DFT results

| formula | symmetry | functional | result |
|---|---|---|---|
| K3PbCd2F9 | #164 | r2SCAN shifted to the HSE06 gap | photon energy hν at the 1 per micron onset of direct absorption 5.36 eV; calculated blueshift of the absorption onset from the bandgap 0.66 eV; photon energy hν at the 10 per micron onset of direct absorption 5.37 eV; coefficient of direct absorption for 589 nm light 0.00 per μm; theoretical maximum power conversion efficiency of a 0.5 μm thick solar cell from direct absorption 0.0 % |
| Ga3AlP4 | #121 | r2SCAN with spin–orbit coupling | intrinsic thermopower at 900 K -70 uV/K |
| Ca6Ag2Au | #71 | DFT (r2SCAN) | free-carrier plasma frequency 2.58 eV; root-mean-square Fermi velocity 3.06 ×10⁵ m/s; ρλ 24.6 ×10⁻¹⁶ Ω m²; lowest free-carrier plasma energy 2.55 eV; largest principal plasma frequency 2.60 eV; resistivity × MFP along the best axis 24.4 ×10⁻¹⁶ Ω m² |
| Sm2O2S | P-3m1 | DFT (r2SCAN) | Fröhlich α (electrons) 1.65; polaron binding energy for electrons 95 meV; electron polaron effective mass 0.88 m_e; αh 2.39; binding energy E_pol of a hole polaron 140 meV; h⁺ polaron eff. mass 2.3 m_e |